Calculated properties

r2SCAN meta-GGA predicts that intermetallic CaPdIn2 (Cmcm, no. 63) has an energy of formation of -0.71 eV/atom.
r2SCAN+rVV10 predicts that Bi3SbAs4 (Pm-3m, no. 221) has an electrons per atom (filled shells, Sb 5p) of 2.8, a band centre from the Fermi level (filled shells, Sb 5p) of -3.52 eV, an electrons per atom (filled shells, As 4s) of 1.8, a band centre from the Fermi level (filled shells, As 4s) of -10.63 eV, an electrons per atom (filled shells, As 4p) of 3.6 and a band centre from the Fermi level (filled shells, As 4p) of -2.90 eV.
r2SCAN meta-GGA predicts that the 119Sn Mössbauer spectrum of lanthanum platinum tin silicide LaPtSnSi (P21/m, no. 11) has an isomer shift against CaSnO3 or SnO2 (Sn) of 1.92 mm/s, a quadrupole splitting (Sn) of 0.79 mm/s, a field gradient Vzz (Sn) of -9.11 ×10²¹ V/m² and a field gradient's asymmetry (Sn) of 0.53.
r2SCAN+rVV10 predicts that UO2(O2)·4H2O (C2/c, no. 15) has a rms displacement at 298 K (H, a) of 0.170 Å, a rms displacement at 298 K (H, b) of 0.215 Å and a rms displacement at 298 K (H, c) of 0.182 Å.
r2SCAN+U gives the lithium manganese chromium oxide Li4MnCr3O8 (C2/m, no. 12) a mean Bader basin volume (Li) of 2.9 Å³, a mean Bader basin volume (Mn) of 7.6 Å³, a mean Bader basin volume (Cr) of 7.5 Å³ and a mean Bader basin volume (O) of 12.4 Å³.
r2SCAN meta-GGA predicts that the calcium bismuth oxide CaBiO3 (R3, no. 146) (P = 5 GPa) has a lowest optical phonon at the zone centre (negative if imaginary) of 106.5 cm⁻¹, a mean electronic relative permittivity of 4.722, a long-wavelength refractive index (mean over directions) of 2.173 and a birefringence (extraordinary less ordinary index) of -0.004.
r2SCAN meta-GGA gives intermetallic Ca2MgAg4Al3 (P-4m2, no. 115) a plasma frequency of 5.66 eV, a rms Fermi velocity of 7.54 ×10⁵ m/s, a resistivity times mean free path of 12.1 ×10⁻¹⁶ Ω m², a lowest plasma frequency of 4.98 eV, a highest plasma frequency of 5.96 eV and a resistivity times mean free path along best axis of 10.6 ×10⁻¹⁶ Ω m².
PBEsol+DMFT at 600 K with a fixed double counting predicts that the chromium titanium nitride CrTiN2 (R-3m, no. 166) has a magnetic ions' share of the states at the poorer edge of the gap by DMFT, taken as 0 if there is no gap or a wide band sets it of 0.00 %.
r2SCAN+rVV10 gives C4H14GaN (Pnma, no. 62) an energy above hull of 133 meV/atom, a cohesive energy of 3.73 eV/atom and a density of 1.35 g/cm³.
r2SCAN meta-GGA predicts that SrMgAg2 (P63/mmc) has an interband ε2 (0.5 eV) of 77, an interband ε2 (0.75 eV) of 43, an interband ε2 (1 eV) of 21, an interband ε2 (1.25 eV) of 11, an interband ε2 (1.5 eV) of 7.1 and an interband ε2 (2 eV) of 4.9.
HSE06 hybrid DFT predicts that PbMnPaO6 (C2) has a theoretical band gap of 2.78 eV.
r2SCAN+U predicts that quadruple perovskite CaCu3Mn4O12 (Im-3) has a highest NQR line (O) of 1.60 MHz.